Calculated properties

Crystal & Symmetry & Functional & Result \\
\hline
chiolite (Na$_{5}$Al$_{3}$F$_{14}$) & - & vdW-DF-cx & unit cell volume 523.6 Å³; number of atoms in the cell 44 \\
orthorhombic Rb$_{2}$Ag$_{2}$HfSe$_{4}$ & C222 & TPSSh & unit cell volume (18 atoms) 557.5 Å³ \\
tetragonal LiNa$_{2}$SbI$_{6}$ & P4/m & PBE & unit cell volume 399.2 Å³; number of formula units Z 1; volume per atom 39.92 Å³ \\
norsethite barium magnesium carbonate & R-3c & r²SCAN & unit cell volume (hexagonal axes) 732.0 Å³; number of atoms in the cell 60 \\
AlN & Fm-3m & RPBE & unit cell volume (8 atoms) 68.18 Å³ \\
tetragonal BeCdGe$_{2}$P$_{4}$ & I-4 & r²SCAN & unit cell volume (16 atoms) 318.2 Å³ \\
MgRh4ZnGa2 & I-4m2 & r²SCAN & unit cell volume 437.4 Å³; number of formula units Z 4 \\
orthorhombic VAlF$_{5}$ & Immm & PBEsol & unit cell volume (Z = 2) 165.4 Å³; volume per atom 11.82 Å³ \\
trigonal NaScSe$_{2}$ & P-3m1 & r²SCAN & unit cell volume 92.88 Å³; number of atoms in the cell 4 \\
CaAu3Ge & P4/nmm & r²SCAN & unit cell volume (10 atoms) 208.9 Å³ \\
Ba2RuIrSi2 & P-4m2 & r²SCAN+rVV10 & unit cell volume (Z = 1) 166.8 Å³ \\
monoclinic Ti$_{4}$CO & P2/m & MACE-MPA-0 (machine-learned potential) & unit cell volume 75.48 Å³; number of atoms in the cell 6; volume per atom 12.58 Å³ \\
monoclinic Pt$_{4}$SiSn$_{3}$ & Pm & PET-MAD-S 1.6 (machine-learned potential) & unit cell volume 147.7 Å³; number of formula units Z 1; volume per atom 18.46 Å³ \\
tetragonal CuAs$_{2}$O$_{4}$ (copper(II) metaarsenite) & P4$_{2}$/mbc & r²SCAN & unit cell volume 418.0 Å³; number of atoms in the cell 28 \\
rhombohedral KTbO$_{2}$ & R-3m & HSE06 & unit cell volume (hexagonal axes, Z = 3) 195.5 Å³ \\
triclinic C$_{11}$H$_{6}$Fe$_{3}$N$_{2}$O$_{8}$S$_{2}$ & P-1 & r²SCAN+rVV10 & unit cell volume (Z = 2) 833.3 Å³ \\